At the PBEsol+DMFT level, LuCo4Au (F-43m) shows an electronic specific-heat coefficient γ of 116.82 mJ/(mol K²). According to r2SCAN+rVV10, H19O10Si71 glass (2.207 g/cc) (remark: a learned potential made the glass) has a vibrational entropy at 300 K of 2.06 k_B per atom and a zero-point vibrational energy (ZPVE) of 93.8 meV/atom.